First-principles data

* perovskite samarium chromite: DFT-PBE (remark: in its own antiferromagnetic order; 4f moments left out) total spin moment per formula unit 0.00 μB
* cadmium hexafluorozirconate (space group Fm3̄m): DFT-r2SCAN total spin moment per formula unit 0.00 μB
* Sr2Ge (space group Fm-3m): DFT-PBE total spin moment per formula unit 0.00 μB
* CuI (space group Pa-3): r2SCAN+rVV10 total spin moment per formula unit 0.00 μB
* Fe5Pd (space group Cmme): DFT-r2SCAN (remark: the magnetic order is undecided) total spin moment per formula unit 13.89 μB
* Hf₂OS₃ (space group P2₁/m): r2SCAN+rVV10 total spin moment per formula unit 0.00 μB
* LaRhTe (space group Pnma): DFT-r2SCAN total spin moment per formula unit 0.00 μB
* Na₂SrBr₄ (space group Pbam): DFT-r2SCAN total spin moment per formula unit 0.00 μB